Simulation summary

r2SCAN with spin–orbit coupling run on orthorhombic La2CuAlSe5 (Cmc2_1) finished: energy separation of the spin-split valence bands = 0.00 meV, coefficient α of the SOC-induced valence-band spin splitting = 0.18 eV Å, spin-splitting energy ΔE (CB) = 0.00 meV
r2SCAN with spin–orbit coupling run on Cs3PaF8 (I4/mmm) finished: energy separation of the spin-split valence bands = 0.00 meV, coefficient α of the SOC-induced valence-band spin splitting = 0.00 eV Å, spin-splitting energy ΔE (CB) = 0.00 meV, conduction-band spin-splitting coefficient α = 0.00 eV Å
r2SCAN with spin–orbit coupling run on La2CBr2 (R-3m) finished: energy separation of the spin-split valence bands = 0.00 meV, coefficient α of the SOC-induced valence-band spin splitting = 0.00 eV Å, spin-splitting energy ΔE (CB) = 0.00 meV, conduction-band spin-splitting coefficient α = 0.00 eV Å
r2SCAN with spin–orbit coupling run on RaUSi2O8 (Cmcm) finished: energy separation of the spin-split valence bands = 0.00 meV, coefficient α of the SOC-induced valence-band spin splitting = 0.00 eV Å, spin-splitting energy ΔE (CB) = 0.00 meV, conduction-band spin-splitting coefficient α = 0.00 eV Å
r2SCAN with spin–orbit coupling run on rhombohedral Rb3GeF7 (R-3m) finished: energy separation of the spin-split valence bands = 0.00 meV, coefficient α of the SOC-induced valence-band spin splitting = 0.00 eV Å, spin-splitting energy ΔE (CB) = 0.00 meV, conduction-band spin-splitting coefficient α = 0.00 eV Å
r2SCAN with spin–orbit coupling run on anti-K2NiF4-type K4OBr2 finished: energy separation of the spin-split valence bands = 0.00 meV, coefficient α of the SOC-induced valence-band spin splitting = 0.00 eV Å, spin-splitting energy ΔE (CB) = 0.00 meV, conduction-band spin-splitting coefficient α = 0.00 eV Å
r2SCAN with spin–orbit coupling run on orthorhombic CaPtO3 (Pnma) finished: energy separation of the spin-split valence bands = 0.00 meV, coefficient α of the SOC-induced valence-band spin splitting = 0.00 eV Å, spin-splitting energy ΔE (CB) = 0.00 meV, conduction-band spin-splitting coefficient α = 0.00 eV Å
r2SCAN with spin–orbit coupling run on C13H9Cl2N5OS2 (P-1) finished: energy separation of the spin-split valence bands = 0.00 meV, coefficient α of the SOC-induced valence-band spin splitting = 0.00 eV Å, spin-splitting energy ΔE (CB) = 0.00 meV, conduction-band spin-splitting coefficient α = 0.00 eV Å
r2SCAN with spin–orbit coupling run on orthorhombic Ba2CdP2 (Cmc2_1) finished: energy separation of the spin-split valence bands = 0.00 meV, coefficient α of the SOC-induced valence-band spin splitting = 0.05 eV Å, spin-splitting energy ΔE (CB) = 0.00 meV
r2SCAN with spin–orbit coupling run on Li5SbSe4 (Immm) finished: energy separation of the spin-split valence bands = 0.00 meV, coefficient α of the SOC-induced valence-band spin splitting = 0.00 eV Å, spin-splitting energy ΔE (CB) = 0.00 meV, conduction-band spin-splitting coefficient α = 0.00 eV Å
r2SCAN with spin–orbit coupling run on monoclinic Cs3RbK2F6 (C2/m) finished: energy separation of the spin-split valence bands = 0.00 meV, coefficient α of the SOC-induced valence-band spin splitting = 0.00 eV Å, spin-splitting energy ΔE (CB) = 0.00 meV, conduction-band spin-splitting coefficient α = 0.00 eV Å
r2SCAN with spin–orbit coupling run on rhombohedral NaCd4P3 (R-3m) finished: energy separation of the spin-split valence bands = 0.00 meV, coefficient α of the SOC-induced valence-band spin splitting = 0.00 eV Å, spin-splitting energy ΔE (CB) = 0.00 meV, conduction-band spin-splitting coefficient α = 0.00 eV Å